DFT results

barium beryllium arsenide BaBe₂As₂ (P3̄m1, no. 164)
functional: DFT (r2SCAN)
crystal density: 4.90 g/cc
cohesive energy: 3.74 eV/atom